We ran r2SCAN+rVV10 on glassy Zn₀.₄₉Zr₀.₂₈Ga₀.₁₆Sn₀.₀₇Ox (remark: a learned potential made the glass) and found that its density is 5.60 g/cm³.

We ran r2SCAN+rVV10 on SrSn₂ (space group P-3m1) and found that its density is 5.53 g/cm³, its energy above competing phases is 8 meV/atom, its cohesive energy is 3.58 eV/atom and its states at Fermi level is 0.09 per eV per atom.

We ran DFT (r2SCAN) on melt-quenched amorphous Mg–Cu–Au (70 at.% Mg, 21 at.% Cu and 9 at.% Au) (remark: a learned potential made the glass) and found that its density is 4.22 g/cm³.

We ran DFT (r2SCAN) on Hf3Se (space group Cmcm) and found that its density is 12.76 g/cm³, its energy above competing phases is 64 meV/atom, its cohesive energy is 6.04 eV/atom and its states at Fermi level is 0.55 per eV per atom.